Computed values

LaCuF6 [R-3]
functional: r²SCAN
energy above the hull (EAH): 79 meV per atom
E_coh: 4.64 eV per atom
calculated density: 4.55 g/cm3

CuGaBrCl3 [P1]
functional: r2SCAN+rVV10
energy above the hull (EAH): 2 meV per atom
E_coh: 3.15 eV per atom
calculated density: 3.58 g/cm3

monoclinic Sc(NO3)3 [#14]
functional: r2SCAN+rVV10
energy above the hull (EAH): 0.0 meV per atom
E_coh: 4.41 eV per atom
calculated density: 2.66 g/cm3
experimental value: Sc(NO3)3 (phase not stated): density = 2.448 g/cm³

monoclinic CsYSnTe3 (cesium yttrium tin telluride) [#11]
functional: r2SCAN+rVV10
energy above the hull (EAH): 6 meV per atom
E_coh: 3.89 eV per atom
calculated density: 4.99 g/cm3
formation energy E_f calculated with spin–orbit coupling (SOC): -1.196 eV per atom

orthorhombic Na3Sr2EuSb2As [#38]
functional: r2SCAN+rVV10
energy above the hull (EAH): 23 meV per atom
E_coh: 3.06 eV per atom
calculated density: 4.46 g/cm3
formation energy E_f calculated with spin–orbit coupling (SOC): -1.020 eV per atom

orthorhombic NaMoO(P2O7) [#19]
functional: r2SCAN+U
energy above the hull (EAH): 4 meV per atom
calculated density: 3.30 g/cm3

tetragonal RbKCaH4 (rubidium potassium calcium hydride) [#107]
functional: r²SCAN
energy above the hull (EAH): 18 meV per atom
E_coh: 2.29 eV per atom
calculated density: 1.96 g/cm3

monoclinic Ag2CoTi2S6 (silver cobalt titanium sulfide) [#12]
functional: r²SCAN
energy above the hull (EAH): 70 meV per atom
E_coh: 4.31 eV per atom
calculated density: 4.25 g/cm3

rhombohedral CsNpF6 (cesium neptunium fluoride) [#148]
functional: r²SCAN
energy above the hull (EAH): 0.0 meV per atom
E_coh: 4.84 eV per atom
calculated density: 5.23 g/cm3
formation energy E_f calculated with spin–orbit coupling (SOC): -3.579 eV per atom

monoclinic HAs2PO6 [#14]
functional: r2SCAN+rVV10
energy above the hull (EAH): 49 meV per atom
E_coh: 4.50 eV per atom
calculated density: 3.44 g/cm3

monoclinic Tl3Pu2TiTe6 (thallium plutonium titanium telluride) [#12]
functional: r2SCAN+rVV10
energy above the hull (EAH): 23 meV per atom
E_coh: 3.76 eV per atom
calculated density: 7.95 g/cm3
formation energy E_f calculated with spin–orbit coupling (SOC): -0.845 eV per atom

OsGa2 [Fddd]
functional: r²SCAN
energy above the hull (EAH): 60 meV per atom
E_coh: 4.80 eV per atom
calculated density: 12.92 g/cm3
formation energy E_f calculated with spin–orbit coupling (SOC): -0.177 eV per atom

tetragonal KZn4As2P [#123]
functional: r²SCAN
energy above the hull (EAH): 10 meV per atom
E_coh: 2.38 eV per atom
calculated density: 4.75 g/cm3

monoclinic dilithium tetrachlorocuprate (Li2CuCl4) [#12]
functional: r2SCAN+U
energy above the hull (EAH): 9 meV per atom
calculated density: 2.72 g/cm3

monoclinic CsSc2Br6 (cesium scandium bromide) [#12]
functional: r2SCAN+rVV10
energy above the hull (EAH): 41 meV per atom
E_coh: 3.93 eV per atom
calculated density: 3.52 g/cm3

LaAuO2 [Immm]
functional: r²SCAN
energy above the hull (EAH): 76 meV per atom
E_coh: 5.61 eV per atom
calculated density: 8.16 g/cm3
formation energy E_f calculated with spin–orbit coupling (SOC): -2.352 eV per atom